Simulation summary

Task: estimate the PET-OMat-S (machine-learned potential) result for ordered Cs<sub>0.5</sub>Rb<sub>0.5</sub>Se<sub>3</sub> (space group P1).
Answer: volume of the conventional unit cell 596.5 Å³ and number of atoms in the cell 16

Task: estimate the r²SCAN+rVV10 result for ordered MoSe<sub>0.5</sub>Te<sub>1.5</sub> (space group Pm).
Answer: unit cell volume (6 atoms) 151.2 Å³ and volume per atom 25.20 Å³